We ran DFT (PBEsol) on ZrW2VC4 (C2/m) and found that its cell volume V is 167.9 Å³, its number of atoms in the cell is 16 and its volume per atom is 10.49 Å³.
When BaCO3 (Imm2, no. 44) is calculated with WC, the unit cell volume is 159.1 Å³ and the number of formula units Z is 2.
When SrNbF6 (Fm-3m, no. 225) is calculated with DFT (PBEsol), the unit-cell volume (Z = 4) is 668.3 Å³ and the volume per atom is 20.89 Å³.
We ran r2SCAN-L on CrAl3 (I4/mmm, no. 139) and found that its volume of the unit cell (Z = 2) is 114.8 Å³.
When montroydite (HgO) (Pnma) is calculated with MACE-MPA-0+D3(BJ) (machine-learned potential), the volume of the unit cell (Z = 4) is 135.5 Å³.
We ran DFT (LDA) on YB6 (Pm-3m) and found that its cell volume (Z = 1) is 66.18 Å³.
When Cs16Li16Co7O28(PO4) (P1, no. 1) is calculated with r2SCAN+U, the cell volume is 1189 Å³, the number of atoms in the cell is 72 and the volume per atom is 16.51 Å³.
When Sr3ScCrO6 (R-3c) is calculated with DFT (r2SCAN), the volume of the conventional unit cell (hexagonal axes) is 887.7 Å³ and the number of formula units Z is 6.
When CsBiO2 (C2/c, no. 15) is calculated with DFT (PBEsol), the conventional cell volume is 382.2 Å³ and the number of atoms in the cell is 16.
When BaAg4Sb2 (R-3m, no. 166) is calculated with DFT (PBEsol), the unit-cell volume (hexagonal axes) is 496.1 Å³ and the number of atoms in the cell is 21.
When Cu2NiAsS4 (I-42m, no. 121) is calculated with DFT (r2SCAN), the unit cell volume is 284.6 Å³ and the number of atoms in the cell is 16.
We ran r2SCAN+rVV10 on CsICl2 (Pa-3, no. 205) and found that its cell volume (Z = 4) is 605.1 Å³ and its volume per atom is 37.82 Å³.